First-principles data

SrCuGa [P6_3/mmc] by HSE06 hybrid DFT => electronic density of states near the Fermi level (within about 0.2 eV) 0.672 states/eV per atom
RbTlFe2Br8 [P-1] by r²SCAN+U+rVV10 => effective mass of holes at an angle of 7° to [11−1] 2.6 m₀, effective mass of holes at an angle of 17° to [1−10] 3.3 m₀, effective mass of holes at an angle of 22° to [111] 18 m₀
Rb3Al2Bi3 [Cmcm] by r²SCAN+rVV10 => occupation n_4p per Rb atom 6.0, centre of gravity of the occupied Rb 4p states with respect to the top of the valence band -12.28 eV, occupation n_3p per Al atom 1.9, occupation n_6s per Bi atom 1.7, centre of gravity of the occupied Bi 6s states with respect to the top of the valence band -10.46 eV, occupation n_6p per Bi atom 4.0
ErNiO3 perovskite [P2_1/c] by r²SCAN+U => mass per unit volume 8.77 g cm⁻³, signed distance to the hull of all other phases (positive above) -20 meV atom⁻¹
Bi2OS2 [P4/nmm] by rev-vdW-DF2 => average volume per atom 22.0 Å3/atom
α-NaSbS2, Mg_Na center, growth conditions giving the lowest defect formation energy by r²SCAN with HSE06 band edges (remark: further charges may be stable) => formation energy (charge +1, Fermi level at VBM) -0.24 eV, formation energy (charge -1, Fermi level at VBM) 2.51 eV
Ca2Ni5Sb3 [Cmc2_1] by r2SCAN meta-GGA => Fermi-level density of states 0.52 per eV per atom
Li3CeY2Te6 [C2/m] by r²SCAN+rVV10 => magnitude of ms(Ce) with SOC 1.03 μB, net spin magnetisation including spin-orbit coupling 0.99 μB per formula unit
ordered Sn0.5Ge0.5F3 [Fm-3m] by r2SCAN meta-GGA => average volume per atom 18.4 Å3/atom
YInTe3 [Ama2] by r²SCAN shifted to the HSE06 gap + SOC => na(589 nm) 3.42, real part of the refractive index for E ∥ b at 589 nm 3.08, refractive index nc at 589 nm 3.57
Zr2O(AsO4)2 [C2/m], free carriers (electrons) by HSE06 + SOC => peak relaxation-time-normalized power factor at 300 K 17 ×10¹⁰ W/(m K² s), peak relaxation-time-normalized power factor at 600 K 27 ×10¹⁰ W/(m K² s), peak relaxation-time-normalized power factor at 900 K 30 ×10¹⁰ W/(m K² s)
AuInAl [P4/nmm] by r2SCAN meta-GGA => CIELAB lightness 75, a* (CIELAB colour) 2, b* -15, CIELAB chroma C* 15